First-principles data

Compound	Symmetry	Method	Remark	Bulk over shear modulus	Longitudinal sound speed [km/s]	Transverse sound speed [km/s]	Mean sound speed [km/s]	Debye temperature [K]	Minimum lattice thermal conductivity [W/(m K)]
tetragonal Y5PtS4	I4/mmm	r2SCAN	metallic, and in good metals electrons carry most of the heat	1.93	5.09	2.82	3.14	334	0.76
hexagonal La3IrGa3Si2	P-62m	r2SCAN	metallic, and in good metals electrons carry most of the heat	1.95	4.32	2.38	2.66	282	0.64
orthorhombic Y2Co3	Immm	r2SCAN	metallic, and in good metals electrons carry most of the heat	2.56	4.67	2.37	2.65	302	0.76
orthorhombic PtCu2AuZn4	Pmm2	r2SCAN	metallic, and in good metals electrons carry most of the heat	3.88	4.08	1.79	2.02	251	0.74
rhombohedral Sr4HgSn2	R-3m	r2SCAN	-	1.40	3.38	2.04	2.26	202	0.37
orthorhombic Sc4Hf2Zr	Immm	r2SCAN	metallic, and in good metals electrons carry most of the heat	1.61	4.59	2.68	2.97	308	0.67
cubic Ba2SrWO6	Fm-3m	r2SCAN	-	2.53	5.15	2.62	2.94	347	0.91
triclinic Ti2ON2	P1	r2SCAN	-	2.01	9.25	5.06	5.64	768	2.3